Ti2MnGe2 [P4/mbm, no. 127]; r²SCAN + spin-orbit coupling; magnetic anisotropy constant: 0.27 MJ/m³; magnetic anisotropy energy: 0.13 meV per magnetic atom; magnetic anisotropy field: 2.1 T; magnetic hardness parameter: 1.80; bound on the energy product: 21 kJ/m³; spin magnetisation: 0.32 T